{"compound": "HfP2ScV2", "space_group": "I4mm", "method": "r2SCAN+SOC", "conventional cell volume (12 atoms) [Å³]": 181.0, "volume per atom [Å³]": 15.08}
{"compound": "GePtSe", "space_group": "Pca2_1", "method": "PET-MAD-S 1.6 (machine-learned potential)", "unit cell volume (Z = 4) [Å³]": 223.7, "volume per atom [Å³]": 18.64}
{"compound": "hafnium germanate", "space_group": "I4_1/amd", "method": "r²SCAN", "conventional cell volume (Z = 4) [Å³]": 276.5, "volume per atom [Å³]": 11.52}
{"compound": "Fe7Ge6Ta4", "space_group": "Im-3m", "method": "r²SCAN", "cell volume [Å³]": 469.2, "number of formula units Z": 2}